formula & space group & observed & functional & rigidity modulus [GPa] & Young's modulus E [GPa] & Poisson ratio & density ρ [g/cm³] & bulk modulus −V(∂P/∂V) [GPa] & universal elastic anisotropy index \\
\hline
L12 IrMn$_3$ & Pm-3m & density = 11070 kg/m³, or 11.07 g/cm³ (L12 (AuCu3 type)) & r²SCAN & 94.0 & 231 & 0.23 & 10.7 & 144 & 0.90 \\
In$_2$Rh$_6$C & Fm-3m & - & r²SCAN & 87.2 & 231 & 0.33 & 11.2 & 224 & 0.61 \\